First-principles data

crystal & symmetry & method & result \\
\hline
Sc₂Cu & Pnma, #62 & r²SCAN & distance to the convex hull 0.0 meV per atom; cohesive energy per atom 4.19 eV per atom; density of states at the Fermi energy 0.64 per eV per atom; bare Sommerfeld coefficient 4.50 mJ/(mol K²); mass density 4.34 g/cm^3 \\
Ag2AlTe3 & Cc & r2SCAN+rVV10 & constant-volume heat capacity (Cv, 50 K) 72.6 J/(mol K); constant-volume heat capacity (Cv, 100 K) 111.6 J/(mol K); constant-volume heat capacity (Cv, 200 K) 136.2 J/(mol K); constant-volume heat capacity (Cv, 298 K) 143.4 J/(mol K); constant-volume heat capacity (Cv, 600 K) 148.2 J/(mol K); constant-volume heat capacity (Cv, 1000 K) 148.8 J/(mol K) \\
Zr₄AlGe & I422, #97 & r²SCAN & distance to the convex hull 3 meV per atom; cohesive energy per atom 5.64 eV per atom; density of states at the Fermi energy 0.75 per eV per atom; bare Sommerfeld coefficient 10.56 mJ/(mol K²); mass density 6.28 g/cm^3 \\
Sc₈PtIn₃ & P6₃mc, #186 & r²SCAN & distance to the convex hull 0.0 meV per atom; cohesive energy per atom 4.38 eV per atom; density of states at the Fermi energy 0.43 per eV per atom; bare Sommerfeld coefficient 12.2 mJ/(mol K²); mass density 5.54 g/cm^3; formation energy per atom including spin-orbit coupling -0.626 eV per atom \\